Simulation summary

* ordered In0.5Ga0.5N (R3m), +0.5% uniaxial strain along [0001]: PBEsol on HSE06 bands with spin–orbit coupling directionally averaged electron mobility at 300 K 2646 cm²/Vs, longitudinal electron mobility (parallel to stress, 300 K) 2842 cm²/Vs, average electron mobility perpendicular to the stress at 300 K 2547 cm²/Vs, directionally averaged hole mobility at 300 K 84.81 cm²/Vs, μ_h along the stress axis at 300 K 33.82 cm²/Vs, average hole mobility perpendicular to the stress at 300 K 110.3 cm²/Vs
* zincblende indium phosphide (F-43m), +3% uniaxial strain along [001]: PBEsol on HSE06 bands with spin–orbit coupling directionally averaged electron mobility at 300 K 3852 cm²/Vs, longitudinal electron mobility (parallel to stress, 300 K) 3749 cm²/Vs, average electron mobility perpendicular to the stress at 300 K 3904 cm²/Vs, directionally averaged hole mobility at 300 K 241.4 cm²/Vs, μ_h along the stress axis at 300 K 207.6 cm²/Vs, average hole mobility perpendicular to the stress at 300 K 258.4 cm²/Vs [experiment: unstrained InP (cubic, F-43m): electron mobility 4600 cm²/(V s) (300 K); unstrained InP (zincblende, F-43m): hole mobility 0.015 m²/(V s) (298 K)]
* MgO (Fm-3m), +4.5% shear strain between [001] and [110]: PBEsol on HSE06 bands with spin–orbit coupling directionally averaged electron mobility at 300 K 291.4 cm²/Vs [experiment: unstrained MgO (Fm-3m): electron mobility 10 cm²/(V s)]